Calculations on Al5Cu3NiPt (P4mm, no. 99) with r2SCAN+rVV10 yield a cell volume per atom of 12.9 Å³/atom.
Calculations on a self-trapped electron in SrLaInO4 (Pca21) with r2SCAN (remark: no self-trapped carrier was found) yield a polaron stabilization energy of 0.00 eV.
With r2SCAN, we obtain for Be2SiO4 (R-3, no. 148) (remark: without LO-TO splitting) a maximum zone-center phonon frequency (no LO-TO splitting) of 1031 1/cm.
With r2SCAN, we obtain for Ga3Sr3Ge2SbO14 (P321, no. 150) an occupation n_2p per O atom of 5.1 and a centre of gravity of the occupied O 2p states with respect to the top of the valence band of -1.77 eV.
Calculations on Nb3ICl7 (P3m1, no. 156) with r2SCAN+rVV10 yield a specific heat c_v at 298 K of 0.384 kJ/(kg K).
With r2SCAN with HSE06 band edges, we obtain for B vacancy in Cu2AlBS4 (I-4) (in the growth that favours it most) an E_f(q = -3, E_F = E_VBM) of 6.44 eV.
With r2SCAN+rVV10 with HSE06 band edges, we obtain for Sb vacancy in Mg3Sb2 (P-3m1) (in the growth that favours it most) (remark: further charges may be stable) an E_f(q = +1, E_F = E_VBM) of 0.99 eV and an E_f(q = 0, E_F = E_VBM) of 1.61 eV.
With r2SCAN, we obtain for InAgCs2Cl6 double perovskite (Fm-3m, no. 225) a formation energy per atom of -1.68 eV/atom.
Calculations on GaRh3Mn2 (Cmmm, no. 65) with r2SCAN yield a shortest Rh–Ga distance of 2.56 Å and a shortest Mn–Rh distance of 2.61 Å.
Calculations on SnDy2S5 (Pbam, no. 55) with GW (G0W0 from r2SCAN) (remark: 4f levels left out) yield a calculated band gap E_g of 1.15 eV.
Calculations on the (211) surface of MnCo8 (I4/mmm) with r2SCAN yield an E_surf of 2.58 J m-2.
Calculations on Sn8CuSr4 (Pmm2, no. 25) with r2SCAN yield a V_zz(Cu) of -1.53 ×10²¹ V/m², a Cu quadrupolar asymmetry parameter η_Q of 0.24, an absolute value of eQV_zz/h at the copper nucleus of 8.15 MHz and a highest Cu NQR frequency of 4.11 MHz.
Calculations on Mn3NpO6F2 (C2/m) with r2SCAN+U yield a ΔE_hull of 98 meV/atom and a density of 6.01 g/cm3.
With r2SCAN, we obtain for Zr2HfN (Immm, no. 71) a calculated band gap with SOC of 0.00 eV.
Calculations on cubic CdS(110) on an orthorhombic CsPbBr3(010) substrate, fit 2 with r2SCAN+rVV10 yield a separation work of 0.485 J m-2, a shortest nearest-neighbour distance across the interface of 2.71 Å and an interfacial dipole energy of -0.00267 eV.
With r2SCAN, we obtain for GaPt2NiFe4 (I4/mmm, no. 139) a density of 11.86 g/cm3, an energy above the convex hull of competing phases of 21 meV/atom, a crystal binding energy relative to isolated atoms of 4.98 eV/atom and a N(E_F) of 0.41 per eV per atom.